First-principles data

Crystal & Symmetry & Functional & Cell volume per atom [Å³ per atom] \\
\hline
RbZr2Ir3Pd2Al2As2 & #164 & r2SCAN & 18.9 \\